At the r2SCAN+rVV10 level, Ba4GaI2Br (P2/m) shows a Vzz at the Ga nucleus of 7.72 ×10²¹ V/m², a quadrupole asymmetry parameter for gallium of 0.33, a magnitude of the Ga quadrupole coupling constant of 31.9 MHz, a highest zero-field quadrupole resonance frequency of the Ga nuclei of 16.3 MHz, a Vzz at the Br nucleus of -3.56 ×10²¹ V/m² and a quadrupole asymmetry parameter for bromine of 0.56.

At the r2SCAN level, Mn5As (Cmmm) shows a Vzz at the As nucleus of 1.14 ×10²¹ V/m², a quadrupole asymmetry parameter for arsenic of 0.85, a magnitude of the As quadrupole coupling constant of 8.61 MHz and a highest zero-field quadrupole resonance frequency of the As nuclei of 4.80 MHz.

According to r2SCAN, CdVO3Cl (Pnma, no. 62) has a Vzz at the Cl nucleus of -8.18 ×10²¹ V/m², a quadrupole asymmetry parameter for chlorine of 0.80, a magnitude of the Cl quadrupole coupling constant of 16.2 MHz and a highest zero-field quadrupole resonance frequency of the Cl nuclei of 8.90 MHz.

At the r2SCAN level, Sc2MgTiN (P4/mmm, no. 123) shows a Vzz at the N nucleus of -0.74 ×10²¹ V/m², a quadrupole asymmetry parameter for nitrogen of 0.00, a magnitude of the N quadrupole coupling constant of 0.368 MHz and a highest zero-field quadrupole resonance frequency of the N nuclei of 0.276 MHz.